H8P2ClF (space group F-43m, No. 216) | r2SCAN meta-GGA | unit cell volume: 525.7 Å³ | number of atoms in the cell: 48
In2SiO5 (space group C2/c, No. 15) | r2SCAN meta-GGA | unit cell volume: 798.7 Å³ | number of atoms in the cell: 64
NbWCo4 (space group F-43m) | vdW-DF2 | unit cell volume: 314.7 Å³ | number of formula units Z: 4
Mg2Zn3S5 (space group I-4m2, No. 119) | r2SCAN meta-GGA | unit cell volume: 415.6 Å³ | number of formula units Z: 2 | volume per atom: 20.78 Å³